First-principles data

| Formula | Method | Remark | Electron barrier [eV] | Hole barrier [eV] |
|---|---|---|---|---|
| zinc/cadmium selenide (10-10) | r2SCAN with HSE06 band edges | this method failed a lab check: a barrier's change between two contacts on one III–V crystal; this method failed a lab check: a barrier's change between two nitrides or other such compounds on Si or Ge | -0.118 | 1.53 |
| europium/3C-SiC (110) | r2SCAN with HSE06 band edges | this method failed its lab check | 0.65 | 1.57 |
| iridium monosilicide/silicon (001), with Bi segregated at the interface | r2SCAN with HSE06 band edges | this method failed its lab check | 0.54 | 0.58 |
| monolayer phosphorene/nickel ditelluride interface | r2SCAN+rVV10 with HSE06 band edges | this method failed a lab check: a barrier's change between two contacts, against spectra | 0.723 | 0.794 |